Calculated properties

With DFT-r2SCAN, we obtain for Y2Ti2Si2C (space group I4/mmm, tetragonal) a net magnetization of 0.27 μB per atom.
Calculations on C16H12F3NO2 (space group P-1, triclinic) with r2SCAN+rVV10 yield a DOS effective mass m_d* of the conduction band of 9.9 m_0, an electron effective density of states (Nc) at 300 K of 7.8e+20 per cm³, a spacing of the two lowest CBs of 0.03 eV, a hole effective mass m_h* of 7.1 m_0, a hole DOS mass m_dh of 7.2 m_0 and an effective DOS N_v (T = 300 K) of 4.9e+20 per cm³.
Calculations on the Be_{i} defect in chalcopyrite-type BeSiP2 with DFT-HSE06 yield a trap level E_t − E_v (+/2+) of 1.25 eV, a trap depth E_c − E_t (+/2+) of 0.62 eV, a trap level E_t − E_v (0/+) of 1.54 eV and a trap depth E_c − E_t (0/+) of 0.33 eV.
With r2SCAN+rVV10, we obtain for C11H18Cl2N4OZn (space group P-1, triclinic) a splitting of the top two valence bands of 0.06 eV.
Calculations on Pd3Se2 (space group R32, rhombohedral) with DFT-r2SCAN yield a percent expansion of the a axis for 1% volume expansion of 0.31 and a percent change in lattice parameter c per 1% change in volume of 0.39.
With DFT-r2SCAN, we obtain for Mg6NiIn2 (space group P-62m) a width of the hyperbolic region of 0.00 eV and a mean interband ε″ (800–2500 nm) of 55.
Calculations on the (001) face of beta-chromium phosphate (space group Cmcm, orthorhombic) (outermost layer half a layer of Cr, subsurface O, from the bulk band edges) with DFT-HSE06 yield an E_vac − E_CBM of 2.77 eV.
With OFR2, we obtain for Ba8Sb5Te (space group I-4, tetragonal) a DOS within ~0.4 eV of E_F of 0.787 states/eV per atom.